| Compound | Space group | Theory | Remark | Result |
|---|---|---|---|---|
| CoV8 | R-3 | DFT-r2SCAN | the magnetic order is undecided | largest atomic moment 0.47 μB; magnetisation 0.07 T; size of the spin polarisation at Fermi level 15 % |
| CH5SeSBr3 | P1 | r2SCAN+rVV10 | - | energy above hull 24 meV/atom; cohesive energy 2.88 eV/atom; density 3.15 g/cm³ |
| ordered Mg0.5Cd0.5S | Cm | DFT-r2SCAN | - | refractive indices for light polarised (at θ = 67° from z and φ = 0° from x) 2.120; refractive indices for light polarised (at θ = 23° from z and φ = 180° from x) 2.124; refractive indices for light polarised (along b) 2.130 |
| Pnma SnSe(100) on F-43m ZnSe(110) | - | r2SCAN+rVV10 | - | work of separation 0.26 J/m²; shortest distance across 3.27 Å; interface dipole -0.07 eV |
| 61.3Al2O3–24.2HfO2–14.5SiO2 glass (mol%) | - | r2SCAN+rVV10 | a learned potential made the glass | density 4.302 g/cm³; Young's modulus 150.406 GPa; mean coordination of the cations 4.832; mean bond length 1.860 Å; formation energy -3.267 eV/atom |
| Hf5Ba6S16 | I4/mmm | r2SCAN+rVV10 | has imaginary modes | most imaginary phonon frequency -92 cm-1; highest phonon frequency 474 cm-1 |
| Cu2Te3 | R-3m | HSE06+D3(BJ) | - | formation energy 0.0 eV per atom |
| CsBrCl2 | R-3m | PBE0 | - | lowest optical phonon at the zone centre (negative if imaginary) 47.91 cm⁻¹ |